Calculated properties

formula	space group	system	method	remark	result
MnSrSeO6	P312	T/K = 600	r2SCAN+U	-	force from third-order IFCs as % of that from second-order IFCs at classical thermal displacements 17; percentage of the inverse lifetime of heat-carrying phonons due to four-phonon collisions 9; percentage of κ_lat carried by phonon coherences 6
wolframite-type TaScO4	-	Ta_Sc	r2SCAN with HSE06 band edges	-	(-/2-) double acceptor level above the valence band 5.46 eV; (-/2-) double acceptor level below the conduction band 0.35 eV
Li2Na2P2S6	C2/m	-	HSE06 hybrid DFT	-	calculated band gap 3.7 eV
Ge2ON2	Cmc2_1	-	r2SCAN meta-GGA	-	E_above_hull 34 meV/atom; cohesive energy of the solid 4.66 eV/atom; mass density 4.81 g/cc
Cs2SbCl7	Fm-3m	-	r2SCAN+rVV10	-	electron effective mass 0.33 m₀
Rh4La2Sb3As	P-4m2	-	r2SCAN meta-GGA	-	mass density 8.90 g/cc
film of orthorhombic LaScO3 (100) on cubic BP (110)	-	-	r2SCAN+rVV10	-	ideal work of separation (W_sep) 1.81 J m⁻²; shortest distance across the interface 1.47 Å; potential step due to the interface dipole -2.12 eV
Sn2RhMg6	P-62m	-	r2SCAN meta-GGA	-	Rh 4d orbital occupancy per atom 9.0; DOS-weighted average of E − E_F over occupied Rh 4d states -2.20 eV; Sn 5s orbital occupancy per atom 1.8; DOS-weighted average of E − E_F over occupied Sn 5s states -7.31 eV; Sn 5p orbital occupancy per atom 3.9; DOS-weighted average of E − E_F over occupied Sn 5p states -2.63 eV
CdPbO3	R-3	-	MACE-MPA-0 (machine-learned potential)	-	G_Hill 38.36 GPa; modulus of elasticity (Hill average) 103.6 GPa; elastic tensor component C11 205.7 GPa; elastic tensor component C12 113.6 GPa; elastic tensor component C13 76.33 GPa; elastic tensor component C33 134.2 GPa
CuGe13Si17P	Pm	-	r2SCAN meta-GGA	-	main component V_zz of the EFG tensor at Cu -6.88 ×10²¹ V/m²; copper electric field gradient (EFG) asymmetry parameter 0.61; Cu quadrupolar coupling magnitude 36.6 MHz; highest pure quadrupole resonance frequency of copper 19.4 MHz; main component V_zz of the EFG tensor at P -7.07 ×10²¹ V/m²; phosphorus electric field gradient (EFG) asymmetry parameter 0.31
Ta2Ca4O9	P2_1/c	-	r2SCAN meta-GGA	-	calculated band gap 4.5 eV
CaF2	Fm-3m	nearest-neighbor V_Ca–La_Ca pair	r2SCAN meta-GGA	the host may rearrange around La_Ca–v_Ca(+1)	(+/0) donor level above the valence band 0.10 eV
Ga2Se5	C2	-	r2SCANh	-	high-frequency dielectric constant 6.31; minimum optical phonon frequency at q = 0 56 cm-1; highest Γ-point phonon frequency including LO–TO splitting 310 cm-1
spinel Y2CdS4	Fd-3m	-	r2SCAN+rVV10 shifted to the HSE06 gap	-	long-wavelength limit of the optical refractive index n_∞ 2.33; high-frequency dielectric constant 5.45; RI at 589 nm 2.50; lowest photon energy with direct absorption coefficient α_dir ≥ 1 μm⁻¹ 2.44 eV; calculated absorption threshold measured from the band-gap energy 0.34 eV; lowest photon energy with direct absorption coefficient α_dir ≥ 10 μm⁻¹ 3.84 eV
ordered Hf0.5Zr0.5O2	Pc	nearest-neighbor La_Zr–La_Hf pair, alloy in an ordered configuration	HSE06 hybrid DFT	-	E_bind (La_Hf (q = 0) + La_Zr (q = 0) ⇌ (La_Hf–La_Zr) (q = 0), > 0 is attractive) 0.80 eV; E_bind (La_Hf (q = -1) + La_Zr (q = -1) ⇌ (La_Hf–La_Zr) (q = -2), > 0 is attractive) -0.06 eV
Al9Pd3Mg2	C2/c	-	r2SCAN meta-GGA	-	minimum palladium–aluminum bond distance d_min 2.50 Å; minimum magnesium–aluminum bond distance d_min 2.89 Å
amorphous Sn52Zn28Ge20 oxide	-	-	r2SCAN+rVV10	a learned potential made the glass	c_v (harmonic, 500 K) 0.494 J/g·K; c_v (harmonic, 600 K) 0.511 J/g·K
Ni3Zn2O8	P6_3mc	-	r2SCAN+U	-	mean Bader charge on zinc atoms 1.42 e; mean Bader charge on nickel atoms 1.55 e; mean Bader charge on oxygen atoms -0.94 e
FeCo7	P4/mmm	-	r2SCAN meta-GGA	-	Fe local moment 2.99 μ_B
Ti3Ac2Tl2O10	I4/mmm	-	r2SCAN+rVV10 shifted to the HSE06 gap	-	long-wavelength limit of the optical refractive index n_∞ 2.28; high-frequency dielectric constant 5.21; RI at 589 nm 2.36; long-wavelength Δn 0.028; double refraction for 589 nm light 0.020; Abbe value 22
film of cubic BeS (111)B on cubic Ge (111), lattice match 2	-	-	r2SCAN+rVV10	-	ideal work of separation (W_sep) 0.886 J m⁻²; shortest distance across the interface 2.13 Å; potential step due to the interface dipole 0.125 eV
Nb4TiS4(10-1) surface	Cm	-	RPBE	-	E_ads(H) from RPBE -0.02 eV
RuTa4Hf	P4mm	start: r²SCAN	G₀W₀@r2SCAN	-	τ_e at 2 eV (G₀W₀) 8.5 fs; inelastic mean free path of electrons at 2 eV from one-shot GW 2.6 nm; τ_h at 2 eV (G₀W₀) 4.3 fs; inelastic mean free path (IMFP) of 2 eV holes from G₀W₀ 1.1 nm; inelastic mean free path of electrons at 5 eV from one-shot GW 0.6 nm
La3IrAl3Ge2	P-62m	-	r2SCAN meta-GGA	-	interband part of Im ε(ω) at a photon energy of 0.5 eV 5.8; interband part of Im ε(ω) at a photon energy of 0.75 eV 7.9; interband part of Im ε(ω) at a photon energy of 1 eV 16; interband part of Im ε(ω) at a photon energy of 1.25 eV 19; interband part of Im ε(ω) at a photon energy of 1.5 eV 20; interband part of Im ε(ω) at a photon energy of 2 eV 21